r2SCAN predicts that Bi1 In1 Pt2 Zr2 (space group I-42d, No. 122) has an avg. Bader vol. (Zr) of 15.4 Å3, an avg. Bader vol. (Pt) of 27.3 Å3, an avg. Bader vol. (In) of 21.4 Å3 and an avg. Bader vol. (Bi) of 27.1 Å3.

r2SCAN predicts that C2 Er2 Re1 (space group Pnma, No. 62) has an average Er Bader charge of 1.66 e, an average Re Bader charge of 0.07 e and an average C Bader charge of -1.70 e.

r2SCAN gives Ir1 Mg2 Ni3 Si4 (space group P-4m2, No. 115) an imaginary part of the dielectric constant due to interband transitions at 3 eV of 11 and an imaginary part of the dielectric constant due to interband transitions at 5 eV of 7.3.

r2SCAN gives La1 Mg1 Mn1 Si2 (space group I-4m2, No. 119) a magnetic moment per atom of 0.71 μB per atom.

r2SCAN+DMFT at 600 K with a fixed double counting gives Fe3 Hf1 Nb1 Rh1 (space group P4mm, No. 99) a minimum of the magnetic-ion character at the VBM and at the CBM (DMFT, 0 if gapless or if the gap is set by a wide band) of 0.00 %.

r2SCAN predicts that As2 Cs1 Mn1 Rh1 (space group I-4m2, No. 119) has a saturation magnetization of 0.19 T and a spin polarisation P(EF) of -10 %.

r2SCAN+U gives forsterite (Mg2SiO4) (space group Pnma, No. 62) an enthalpy of formation of -3.16 eV atom⁻¹. In the lab, Mg2SiO4 (Pnma) shows a formation enthalpy of -2176.9 kJ/mol (forsterite, 298 K).

r2SCAN predicts that Nb3 O6 Ta1 (space group R-3, No. 148) has a shear elastic modulus of 74 GPa and an E-modulus of 193 GPa.

r2SCAN+rVV10 with HSE06 band edges predicts that Fd-3m ZnGa2O4(100) on I4/mmm Ba2PbO4(001) has a ΔEv (ZnGa2O4 relative to Ba2PbO4) of -2.41 eV and a ΔEc (ZnGa2O4 relative to Ba2PbO4) of -0.40 eV.

r2SCAN predicts that Ir1 Mn3 Rh12 (space group P4/mmm, No. 123) has a volume of 13.8 Å^3/atom.

r2SCAN+rVV10 gives Br4 O1 Os1 Tl1 (space group C2/m, No. 12) an enthalpy of formation of -0.66 eV atom⁻¹.

r2SCAN predicts that In3 La3 Mg1 (space group C2/m, No. 12) has an electric field gradient Vzz at Mg of -0.78 ×10²¹ V/m², an EFG asymmetry parameter η at the Mg site of 0.61, a magnitude of the Mg quadrupole coupling constant of 3.75 MHz and a max. NQR freq. (Mg) of 1.06 MHz.

HSE06 predicts that a cobalt dopant on a tantalum site in O0.7143Ta0.2857 glass (site-to-site average) (remark: this method failed its lab check; a learned potential made the glass) has a (0/2-) charge transition level above the VBM of 1.53 eV and a (0/2-) charge transition level below the CBM of 3.36 eV.

r2SCAN gives Co6 Nb3 Si2 (space group Im-3m, No. 229) a m(Nb) of -0.11 Bohr magnetons and a m(Co) of 0.60 Bohr magnetons.

r2SCAN predicts that As2 La1 P3 (space group P21/m, No. 11) has an electric field gradient Vzz at La of 9.37 ×10²¹ V/m², an EFG asymmetry parameter η at the La site of 0.43, a magnitude of the La quadrupole coupling constant of 46.7 MHz, a max. NQR freq. (La) of 9.81 MHz, an electric field gradient Vzz at As of -28.2 ×10²¹ V/m² and an EFG asymmetry parameter η at the As site of 0.59.

r2SCAN predicts that Ca3 Fe1 O4 (space group Pmmm, No. 47) has a K0 of 118 GPa.